Calculated properties

formula; symmetry; method; calculated single-spin-channel band gap [eV]
Sr₂Pt₂O₇; Fd3̄m; HSE06; 2.88
Cu₆MgOF₁₁; P1; HSE06; 3.78
Ag₂SbF₈; C2/m; HSE06; 3.76
Ba₃Pt₂InO₉; P6₃/mmc; HSE06; 3.02
Na₃Mn₂CrSe₆; C2/m; HSE06; 2.79
Na₃Zn₂O₄; Pnnm; HSE06; 4.21
Bi₂CuMnSe₅; Cmc2₁; HSE06; 1.46
Sr3CaMn2FeO10; I4mm; HSE06; 1.91
LaCm₄N₅; I4; HSE06; 1.78
SrAl(PO4)2; P-3m1; HSE06; 7.83
Y₆PaO₁₂; R3̄; HSE06; 5.46
Cu₂RhBr₆; C2/m; HSE06; 1.95
Li₇FeN₄; P2₁/m; HSE06; 2.19
K4LiPa3S8; R-3m; HSE06; 3.47
In4CrCl7; C2/m; HSE06; 2.00
Li₄U₃NpS₈; R3̄m; HSE06; 3.45
V₂Se₃; P1̄; HSE06; 1.20
Ag₃Mn₃TiS₈; R3̄m; HSE06; 1.87
SrCaFeSnO₆; F4̄3m; HSE06; 3.41
Rb₂Cd₃ZnF₁₂; R3̄m; HSE06; 6.49
Nb₂(PO₄)₃; C2/c; HSE06; 5.21
SrLa₂Fe₃O₉; P2₁/c; HSE06; 3.19
NaV₃Cl₈; R3̄m; HSE06; 5.87
CoSeS; Pmn2₁; HSE06; 2.40